Calculated properties

Crystal  Space group  Functional  Result
Al4NiZr  Cmcm  r2SCAN meta-GGA  interband ε2 (3 eV) 19; interband ε2 (5 eV) 11
Zn3AuSc2  Fmmm  r2SCAN meta-GGA  interband ε2 (0.5 eV) 58; interband ε2 (0.75 eV) 41; interband ε2 (1 eV) 31; interband ε2 (1.25 eV) 20; interband ε2 (1.5 eV) 18; interband ε2 (2 eV) 13
Y6P5F  C2/m  r2SCAN meta-GGA  interband ε2 (0.5 eV) 17; interband ε2 (0.75 eV) 7.1; interband ε2 (1 eV) 4.0; interband ε2 (1.25 eV) 2.5; interband ε2 (1.5 eV) 1.9; interband ε2 (2 eV) 3.2
Au2Mg9Sr  I4_1/amd  r2SCAN meta-GGA  interband ε2 (0.5 eV) 107; interband ε2 (0.75 eV) 70; interband ε2 (1 eV) 62; interband ε2 (1.25 eV) 41; interband ε2 (1.5 eV) 28; interband ε2 (2 eV) 14
Fe4Co  I4/m  r2SCAN meta-GGA  interband ε2 (3 eV) 16; interband ε2 (5 eV) 5.8
Mn5C2  C2/c  r2SCAN meta-GGA  interband ε2 (3 eV) 15; interband ε2 (5 eV) 9.3
Ga2In2Pt4Ba3  P-3m1  r2SCAN meta-GGA  interband ε2 (0.5 eV) 60; interband ε2 (0.75 eV) 41; interband ε2 (1 eV) 26; interband ε2 (1.25 eV) 21; interband ε2 (1.5 eV) 16; interband ε2 (2 eV) 15
Bi6ZrY5  C2/m  r2SCAN+rVV10  interband ε2 (3 eV) 13; interband ε2 (5 eV) 9.1
Ni4CaSbAs2  P4/mmm  r2SCAN meta-GGA  interband ε2 (3 eV) 9.0; interband ε2 (5 eV) 6.5
Ru3LaB2  P6/mmm  r2SCAN meta-GGA  interband ε2 (0.5 eV) 48; interband ε2 (0.75 eV) 59; interband ε2 (1 eV) 52; interband ε2 (1.25 eV) 27; interband ε2 (1.5 eV) 22; interband ε2 (2 eV) 14
Au10SrGe2  Fmmm  r2SCAN meta-GGA  interband ε2 (3 eV) 9.0; interband ε2 (5 eV) 5.4
MoVB3  Cmcm  r2SCAN meta-GGA  interband ε2 (3 eV) 13; interband ε2 (5 eV) 9.9
Nb6C5O  C2/m  r2SCAN meta-GGA  interband ε2 (3 eV) 8.6; interband ε2 (5 eV) 11
Al4Ru5Ge  P4/mmm  r2SCAN meta-GGA  interband ε2 (3 eV) 12; interband ε2 (5 eV) 6.4
Pd3BaP2  C2/m  r2SCAN meta-GGA  interband ε2 (3 eV) 7.9; interband ε2 (5 eV) 6.1
HfTi2NiCu2Al3  Amm2  r2SCAN meta-GGA  interband ε2 (3 eV) 16; interband ε2 (5 eV) 9.6
BaPtGa  P213  r2SCAN meta-GGA  interband ε2 (0.5 eV) 32; interband ε2 (0.75 eV) 18; interband ε2 (1 eV) 12; interband ε2 (1.25 eV) 12; interband ε2 (1.5 eV) 13; interband ε2 (2 eV) 12
Pd4CaAs2  P4_2/mnm  r2SCAN meta-GGA  interband ε2 (0.5 eV) 80; interband ε2 (0.75 eV) 73; interband ε2 (1 eV) 40; interband ε2 (1.25 eV) 28; interband ε2 (1.5 eV) 20; interband ε2 (2 eV) 14
dicesium chromium tetrachloride  I4/mmm  r2SCAN+U+rVV10  interband ε2 (3 eV) 0.04; interband ε2 (5 eV) 0.48
SnIr4Ca2Ge3  P-4m2  r2SCAN meta-GGA  interband ε2 (0.5 eV) 52; interband ε2 (0.75 eV) 49; interband ε2 (1 eV) 31; interband ε2 (1.25 eV) 25; interband ε2 (1.5 eV) 28; interband ε2 (2 eV) 15
GaIn2Au  R3m  r2SCAN meta-GGA  interband ε2 (0.5 eV) 64; interband ε2 (0.75 eV) 75; interband ε2 (1 eV) 53; interband ε2 (1.25 eV) 51; interband ε2 (1.5 eV) 33; interband ε2 (2 eV) 17
Ni4CaGe  Cmmm  r2SCAN meta-GGA  interband ε2 (3 eV) 8.6; interband ε2 (5 eV) 5.5
Zn3Ag5  P4/mmm  r2SCAN meta-GGA  interband ε2 (0.5 eV) 52; interband ε2 (0.75 eV) 17; interband ε2 (1 eV) 10; interband ε2 (1.25 eV) 4.4; interband ε2 (1.5 eV) 2.3; interband ε2 (2 eV) 1.8
AlZnAu4Sc2  R-3m  r2SCAN meta-GGA  interband ε2 (0.5 eV) 71; interband ε2 (0.75 eV) 46; interband ε2 (1 eV) 36; interband ε2 (1.25 eV) 23; interband ε2 (1.5 eV) 15; interband ε2 (2 eV) 7.8